First-principles data

## triclinic ZnIn2TeSe3 in #1
r2SCAN and r2SCAN+rVV10 results
remark: signs depend on the cell's orientation
Pockels tensor component r63: 4.73 pm/V
Pockels tensor component r52: 4.23 pm/V
Pockels tensor component r41: 4.10 pm/V
Pockels tensor component r13: 0.84 pm/V
Pockels tensor component r43: 0.84 pm/V
Pockels tensor component r22: 0.81 pm/V